When Mg2GaSbN4 [#7] is calculated with r²SCAN, the hydrogenic donor ionization energy E_D is 40.5 meV, the donor Bohr radius is 19.5 Å and the static dielectric constant for point-charge screening is 9.1.